At the HSE06 level, Zn2AlTaN4 (space group No. 121) shows a unit-cell volume (16 atoms) of 191.7 Å³.